At the r²SCAN+D3(BJ) level, the point defect V_O^{0} (next to 1 Mg and 2 Ti) in SrMg2Ti2O7 [Imm2, #44] (24-atom simulation cell) (remark: doubtful: the moment doesn't fit the electron count, so bands are partly filled on this k-mesh) shows a net spin magnetisation per cell of 1.875 μ_B and a maximum spin magnetic moment on a single atom of 0.310 μ_B. According to r²SCAN+rVV10 with HSE06 band edges, cubic Y3Al5O12(110) grown on orthorhombic ZnSb(010) has a VBM of Y3Al5O12 relative to ZnSb of -3.48 eV. At the r2SCAN level, YMo2Al4 [I4/mmm, #139] shows an EFG V_zz (Al) of -2.94 ×10²¹ V/m², a η_Q(Al) of 0.28, an Al quadrupolar coupling magnitude of 10.4 MHz and a max. NQR freq. (Al) of 3.08 MHz. According to r2SCAN, La2Rh5Ge4 [Fmmm, #69] has a mean atoms-in-molecules (AIM) charge on La of 1.64 e, a mean atoms-in-molecules (AIM) charge on Rh of -0.71 e and a mean atoms-in-molecules (AIM) charge on Ge of 0.07 e. At the r2SCAN level, Mn2Pd3Pt3 [Pmmm, #47] shows a mean atoms-in-molecules (AIM) charge on Mn of 1.06 e, a mean atoms-in-molecules (AIM) charge on Pd of -0.18 e and a mean atoms-in-molecules (AIM) charge on Pt of -0.53 e. At the r2SCAN level, Li2CrO2 [Immm, #71] shows an antiferromagnetic ordering temperature of 280 K, a T_ord (mean field) of 622 K, a θ_CW of -557 K, a bandwidth of spin-wave excitations of 90 meV and a largest spin-wave velocity of 40 km s⁻¹. According to HSE06 with spin–orbit coupling, holes in SrLaAgSe2S [Cmcm] has a maximum power factor divided by relaxation time at 300 K of 7.1 ×10¹⁰ W/(m K² s), a maximum power factor divided by relaxation time at 600 K of 21 ×10¹⁰ W/(m K² s) and a maximum power factor divided by relaxation time at 900 K of 37 ×10¹⁰ W/(m K² s). At the r²SCAN+rVV10 level, CsRb3Au2P2 [Pm] shows an average Bader volume of Cs of 35.7 Å3, an average Bader volume of Rb of 28.3 Å3, an average Bader volume of Au of 30.9 Å3 and an average Bader volume of P of 33.4 Å3. According to r2SCAN, HgV2O6 [Pbcn, #60] has a ρ of 6.46 g/cm3, an E_hull (compound itself excluded from the hull) of 28 meV per atom and an E_coh per atom of 5.01 eV per atom. According to r²SCAN+rVV10, Zr2Pd4ZnAl [P-3m1, #164] has a V/N of 17 Å^3/atom. At the r2SCAN level, Sc3Rh2Ge4 [C2/m, #12] (remark: metallic, and in good metals electrons carry most of the heat) shows a B/G ratio of 2.12, a longitudinal speed of sound of 5.37 km s⁻¹, a transverse elastic wave velocity v_t of 2.89 km s⁻¹, a v_m of 3.23 km s⁻¹, a T_D of 370 K and a minimum lattice contribution to the thermal conductivity of 0.92 W/mK. According to r²SCAN with spin–orbit coupling, CaFe12B6 [R-3m, #166] has a MAE per unit volume of -0.46 MJ/m³, an anisotropy energy E_ani of -0.048 meV per magnetic atom and a spin-only saturation magnetization μ₀M_s of 1.55 T. According to r2SCAN, GaSc2N3 [Cmcm, #63] (ordered, space group Cmcm, 67% unlike pairs) has a V/N of 13 Å^3/atom. According to r²SCAN+rVV10, K2UTe2Se [C2/m] has an EFG V_zz (Te) of -5.54 ×10²¹ V/m², a η_Q(Te) of 0.97, an EFG V_zz (Se) of 1.04 ×10²¹ V/m² and a η_Q(Se) of 0.69. According to r²SCAN+rVV10, R3m GeTe(11-20) on F-43m SiC(110) has an ideal work of separation (W_sep) of 2.03 J m⁻², a shortest distance across the interface of 2.04 Å and an interfacial dipole energy of -0.662 eV. At the r²SCAN with spin–orbit coupling level, Ba3Sr3As4P2 [P-62m, #189] (remark: The undoped crystal's own electrons and holes change the coefficient by 10 μV/K or more up to 10¹⁸ per cm³ at 600 K and up to 10¹⁹ at 900 K, and the second set's often at heavier doping and lower temperature too. Those values, of which some even have their sign reversed, hang on the gap, and on giving electrons and holes the same relaxation time. r2SCAN usually makes a gap too narrow. HSE06 gives these bands a gap of 0.87 eV) shows an undoped Seebeck coefficient at 300 K of -433 μV/K, an undoped Seebeck coefficient at 600 K of -290 μV/K and an undoped Seebeck coefficient at 900 K of -271 μV/K.